First-principles data

ML WSi2N4 contacted by Mg(0001); r2SCAN+rVV10; rigid work of separation 0.212 J/m2; out-of-plane spacing between the 2D layer and the electrode 3.86 Å; WF of the contact 3.89 eV; vacuum level shift on adding the 2D layer -0.295 eV
Cm(NO3)(SO4)·3H2O (P21/m); r2SCAN+rVV10 shifted to the HSE06 gap; 589 nm refractive index along an indicatrix axis inclined at 25° to a 1.57; b-axis refractive index at 589 nm 1.69; refractive index (589 nm, 22° from c) 1.70
La2Pt4AgSb3 (P-4m2); DFT-r2SCAN; interband contribution to ε2 at 3 eV 12; interband contribution to ε2 at 5 eV 7.4
La7CoPt4 (Cm); DFT-r2SCAN; ΔHf -0.84 eV atom⁻¹
ZrSi2(021) grown on BaTiF6(11-20), fit 3; r2SCAN+rVV10; closest atomic contact across the interface 1.78 Å; interfacial dipole energy 0.246 eV
zinc oxide, F-Cu pair (F_O–Cu_Zn); PBE0; E_bind ((Cu_Zn–F_O)^+ from Cu_Zn^0 + F_O^+, > 0 is attractive) 0.34 eV
V2CS (R-3m); r2SCAN + spin-orbit coupling; orbital moment μL of V for spins parallel to the c axis -0.012 Bohr magnetons; orbital moment per V atom (M ∥ a) -0.016 Bohr magnetons
zirconia (Pca21); DFT-r2SCAN; hole Fröhlich parameter αh 3.24; stabilisation energy of the hole polaron 266 meV; polaron effective mass mp* (holes) 4.8 m_0; averaged LO-phonon energy ELO 79 meV